Calculated properties

Crystal; Space group; Case; Functional; Remark; Highest power factor over relaxation time (300 K) [×10¹⁰ W/(m K² s)]; Highest power factor over relaxation time (600 K) [×10¹⁰ W/(m K² s)]; Highest power factor over relaxation time (900 K) [×10¹⁰ W/(m K² s)]
Na4OBr2; I4/mmm; holes; HSE06+SOC; The holes are so heavy that they may hop rather than move in bands, which the calculation assumes; 15; 21; 21